With r2SCAN meta-GGA, we obtain for Nd3Ag4Sn4 (Immm, no. 71) a volume of the conventional unit cell of 535.0 Å³ and a number of atoms in the cell of 22.